{"formula": "Zr3Pt4Sb4", "sg": "I-42m", "case": "electrons", "xc": "HSE06+SOC", "max. power factor/τ (T = 300 K) [×10¹⁰ W/(m K² s)]": 10, "max. power factor/τ (T = 600 K) [×10¹⁰ W/(m K² s)]": 34, "max. power factor/τ (T = 900 K) [×10¹⁰ W/(m K² s)]": 58}
{"formula": "NaCl-type holmium nitride", "case": "negative charge carriers (e⁻)", "xc": "HSE", "max. power factor/τ (T = 300 K) [×10¹⁰ W/(m K² s)]": 9.0, "max. power factor/τ (T = 600 K) [×10¹⁰ W/(m K² s)]": 24, "max. power factor/τ (T = 900 K) [×10¹⁰ W/(m K² s)]": 43}
{"formula": "Al17O21N3", "sg": "P1", "case": "electrons", "xc": "HSE06+SOC", "max. power factor/τ (T = 300 K) [×10¹⁰ W/(m K² s)]": 2.6, "max. power factor/τ (T = 600 K) [×10¹⁰ W/(m K² s)]": 7.1, "max. power factor/τ (T = 900 K) [×10¹⁰ W/(m K² s)]": 13}
{"formula": "Hf3TiO8", "sg": "I-42m, tetragonal", "case": "free holes", "xc": "HSE06+SOC", "max. power factor/τ (T = 300 K) [×10¹⁰ W/(m K² s)]": 20, "max. power factor/τ (T = 600 K) [×10¹⁰ W/(m K² s)]": 45, "max. power factor/τ (T = 900 K) [×10¹⁰ W/(m K² s)]": 53}
{"formula": "Zn2Si2AsP3", "sg": "C2, monoclinic", "case": "negative charge carriers (e⁻)", "xc": "HSE06+SOC", "peak τ-scaled power factor σS²/τ at 900 K under the constraint abs(S) ≥ 100 μV K⁻¹ [×10¹⁰ W/(m K² s)]": 50}
{"formula": "SrBeF4", "sg": "P21/c", "case": "electrons", "xc": "r2SCAN+SOC", "max. power factor/τ (T = 300 K) [×10¹⁰ W/(m K² s)]": 3.1, "max. power factor/τ (T = 600 K) [×10¹⁰ W/(m K² s)]": 8.6, "max. power factor/τ (T = 900 K) [×10¹⁰ W/(m K² s)]": 16}
{"formula": "CaNbO4", "sg": "P-1, triclinic", "case": "free holes", "xc": "HSE06+SOC", "remark": "The holes are so heavy that they may hop rather than move in bands, which the calculation assumes", "max. power factor/τ (T = 300 K) [×10¹⁰ W/(m K² s)]": 13, "max. power factor/τ (T = 600 K) [×10¹⁰ W/(m K² s)]": 9.8, "max. power factor/τ (T = 900 K) [×10¹⁰ W/(m K² s)]": 7.3}
{"formula": "Ge2SiO6", "sg": "C2/c", "case": "electrons", "xc": "HSE06+SOC", "max. power factor/τ (T = 300 K) [×10¹⁰ W/(m K² s)]": 2.9, "max. power factor/τ (T = 600 K) [×10¹⁰ W/(m K² s)]": 8.1, "max. power factor/τ (T = 900 K) [×10¹⁰ W/(m K² s)]": 14}